{"formula": "VInF6", "sg": "R-3, No. 148", "xc": "r²SCAN", "remark": "the magnetic order is undecided", "magnetic moment [μB per formula unit]": 2.0}